Computed values

crystal & symmetry & system & method & remark & result \\
\hline
Li2PtGa2 & #166 & - & r²SCAN & - & mean Bader charge on lithium atoms 0.85 e; mean Bader charge on platinum atoms -1.75 e; mean Bader charge on gallium atoms 0.02 e \\
PdPt9Al2 & #123 & - & r²SCAN & - & palladium 4d occupation number per atom 9.2; E_F-referenced center of mass of the occupied Pd 4d partial DOS -2.78 eV; platinum 5d occupation number per atom 9.0; E_F-referenced center of mass of the occupied Pt 5d partial DOS -3.57 eV; aluminum 3p occupation number per atom 2.1; E_F-referenced center of mass of the occupied Al 3p partial DOS -5.15 eV \\
Zr3PdCu2Al3 & #189 & - & GGA-PBEsol & - & D(E) averaged from about 0.4 eV below to about 0.4 eV above E_F 0.566 states/eV per atom \\
Na2PtO2 (001) on top of ZrMo2O8 (001) & - & - & r²SCAN+rVV10 & - & work of separation 0.75 J/m2; minimum distance across the interface d_min 2.31 Å; interface dipole potential -2.19 eV \\
CaFe2Si3 & #63 & - & r²SCAN & - & mean Bader charge on calcium atoms 1.35 e; mean Bader charge on iron atoms -0.31 e; mean Bader charge on silicon atoms -0.25 e \\
Ag5InF8 & #12 & free holes & HSE06 + SOC & The holes are so heavy that they may hop rather than move in bands, which the calculation assumes & maximum power factor divided by relaxation time at 300 K 5.8 ×10¹⁰ W/(m K² s); maximum power factor divided by relaxation time at 600 K 7.1 ×10¹⁰ W/(m K² s); maximum power factor divided by relaxation time at 900 K 7.5 ×10¹⁰ W/(m K² s) \\
SrOsFeO6 & #162 & - & PBEsol+DMFT & not the ground state & maximum PM-phase persistent d-shell moment 2.945 Bohr magnetons; largest equal-time local magnetic moment of any d shell 3.197 Bohr magnetons \\
MoRu2Ni2 & #107 & +4.5% shear strain between [001] and [110] & DFT-LDA & - & D(E) averaged from about 0.2 eV below to about 0.2 eV above E_F 1.203 states/eV per atom \\
LiCuSe & Pnma & - & r²SCAN & - & hole eff. mass (b direction) 0.27 m₀; hole eff. mass (c direction) 3.4 m₀; effective mass of holes in the a direction 4.3 m₀ \\
HfZrSe2Te2 & #12 & -0.8% biaxial strain in the (100) plane & r²SCAN+D3(BJ) & - & length of lattice vector a 14.65 Å; unit cell dimension b 3.841 Å; c-axis lattice parameter 6.642 Å; volumetric mass density 6.698 g/cm3; average nearest-neighbor distance 2.736 Å; minimum first-shell coordination distance d_min of Hf 2.663 Å \\
Pb3Zr2TiO9 & #8 & free holes & r²SCAN + SOC & - & maximum power factor divided by relaxation time at 300 K 7.7 ×10¹⁰ W/(m K² s); maximum power factor divided by relaxation time at 600 K 21 ×10¹⁰ W/(m K² s); maximum power factor divided by relaxation time at 900 K 39 ×10¹⁰ W/(m K² s) \\
Ca2H3Br & #164 & (11-20) facet, 11.6 Å film & r²SCAN & - & specific surface energy 0.6 J/m2 \\
Sn13Ge4 & #227 & - & r²SCAN & - & volumetric mass density 4.85 g/cm3; cohesive energy 3.32 eV per atom \\
Y6In2O & #225 & - & r²SCAN+rVV10 & - & formation energy from the elements -1.0 eV per atom \\
Ta4GaC3 & P63/mmc & - & r²SCAN & - & ω_p (E ∥ a) 4.2 eV; plasma energy along the c axis 3.5 eV \\
YZnSbO & #129 & - & HSE & - & theoretical band-gap energy 0.8 eV \\
CsPbBiBr6 & P312 & - & DFT-LDA & doubtful: it relaxed to a cell whose proportions differ from the given one's by over 8% & theoretical smallest valence-to-conduction band gap at the same k-point 2.780 eV \\
TiRuNiAl & #216 & - & HISS & - & theoretical band-gap energy 0.0 eV \\
kappa-Ga2O3 & #33 & conduction electrons & HSE06 + SOC & - & maximum power factor divided by relaxation time at 300 K 2.1 ×10¹⁰ W/(m K² s); maximum power factor divided by relaxation time at 600 K 6.0 ×10¹⁰ W/(m K² s); maximum power factor divided by relaxation time at 900 K 11 ×10¹⁰ W/(m K² s) \\
LiVMoF6 & #163 & - & r²SCAN+U & - & effective mass of electrons in the (001) plane 6.8 m₀; electron effective mass along c 3.1 m₀ \\
Cs2RbKH4 & #65 & - & AM05 & doubtful & hole effective mass m_h* harmonically averaged over directions 0.727 m₀ \\
Ba2PdAg & #11 & - & r²SCAN & - & ρ × λ (worst axis) 25.5 ×10⁻¹⁶ Ω m² \\
MgCd2Be2Te5 & #119 & +1.12% shear strain between [001] and [110] & HSE & - & theoretical smallest valence-to-conduction band gap at the same k-point 2.454 eV \\
La2Si3 & #63 & - & r²SCAN & - & mean Bader charge on lanthanum atoms 1.30 e; mean Bader charge on silicon atoms -0.87 e \\